First-principles data

| Formula | Space group | Case | Method | Remark | Result |
|---|---|---|---|---|---|
| cubic In₅AgS₈ | - | point defect Mg_In, site 4c at 0.25 0.25 0.25, in the growth that favours it most | r2SCAN with HSE06 band edges | further charges may be stable | formation energy E_f of the defect with charge +3 for a Fermi level at the top of the valence band 1.47 eV; formation energy E_f of the defect with charge +2 for a Fermi level at the top of the valence band 0.89 eV; formation energy E_f of the defect with charge +1 for a Fermi level at the top of the valence band 0.65 eV; formation energy E_f of the defect with charge -1 for a Fermi level at the top of the valence band 1.01 eV |
| titanite-type AlCaSiO₄F | - | point defect N_O, site 8f at 0.1 0.21 0.61, in the growth that favours it most | r2SCAN with HSE06 band edges | - | formation energy E_f of the defect with charge +2 for a Fermi level at the top of the valence band -0.03 eV; formation energy E_f of the defect with charge +1 for a Fermi level at the top of the valence band 1.31 eV; formation energy E_f of the defect with charge 0 for a Fermi level at the top of the valence band 2.73 eV; formation energy E_f of the defect with charge -1 for a Fermi level at the top of the valence band 5.66 eV |
| Al₂MgSe₄ | R-3m, No. 166 | point defect Al_Se, site 6c at 0 0 0.12, in the growth that favours it most | r2SCAN+rVV10 with HSE06 band edges | further charges may be stable | formation energy E_f of the defect with charge +1 for a Fermi level at the top of the valence band 1.64 eV; formation energy E_f of the defect with charge -1 for a Fermi level at the top of the valence band 3.86 eV; formation energy E_f of the defect with charge -2 for a Fermi level at the top of the valence band 6.01 eV; formation energy E_f of the defect with charge -3 for a Fermi level at the top of the valence band 8.49 eV |
| BiRhSe | P213 | Se vacancy, in the growth that favours it most | r2SCAN with HSE06 band edges | further charges may be stable | formation energy E_f of the defect with charge +2 for a Fermi level at the top of the valence band 1.50 eV; formation energy E_f of the defect with charge +1 for a Fermi level at the top of the valence band 1.73 eV; formation energy E_f of the defect with charge 0 for a Fermi level at the top of the valence band 1.96 eV |